Calculated properties

With DFT-r2SCAN, we obtain for La₂Rh₃In₅ (No. 36) a Fermi-level density of states of 0.56 per eV per atom.
With DFT-r2SCAN, we obtain for Hf₃Ni₂Rh (No. 65) a Fermi-level density of states of 0.64 per eV per atom.
Calculations on Mg₂Pd₂Au (No. 12) with DFT-r2SCAN yield a Fermi-level density of states of 0.32 per eV per atom.
With DFT-r2SCAN, we obtain for DyRu₂P₂ (No. 139) a Fermi-level density of states of 0.37 per eV per atom.
Calculations on Y₂PdPtIn₄ (No. 38) with DFT-r2SCAN yield a Fermi-level density of states of 0.38 per eV per atom.
With DFT-r2SCAN, we obtain for Ni6SiTe2 (I4mm) a Fermi-level density of states of 0.55 per eV per atom.
With DFT-r2SCAN, we obtain for TaV₂W₃Mo₆ (No. 65) a Fermi-level density of states of 0.41 per eV per atom.
Calculations on In₁₂SnBi₇ (No. 148) with r2SCAN+rVV10 yield a Fermi-level density of states of 0.41 per eV per atom.
Calculations on Sc₃MgC₄ (No. 71) with DFT-r2SCAN yield a Fermi-level density of states of 0.24 per eV per atom.
Calculations on Co3Ge (Fm-3m) with DFT-r2SCAN yield a Fermi-level density of states of 0.74 per eV per atom.
Calculations on Rh₂VGe (No. 59) with DFT-r2SCAN yield a Fermi-level density of states of 0.66 per eV per atom.
Calculations on Ti₅In₂C₃ (No. 166) with DFT-r2SCAN yield a Fermi-level density of states of 0.28 per eV per atom.
Calculations on BaCaGa₂Si₂ (No. 194) with DFT-r2SCAN yield a Fermi-level density of states of 0.47 per eV per atom.
Calculations on MgIr₄Si₆ (No. 121) with DFT-r2SCAN yield a Fermi-level density of states of 0.11 per eV per atom.
With DFT-r2SCAN, we obtain for Ca₂Ag (No. 12) a Fermi-level density of states of 0.71 per eV per atom.
With DFT-r2SCAN, we obtain for GdPt2AlSi (P4/nmm) a Fermi-level density of states of 0.54 per eV per atom.